Calculated properties

crystal; space group; theory; total magnetic moment [μB per formula unit]
Zn8Pt2Pd; Immm; r2SCAN; 0.00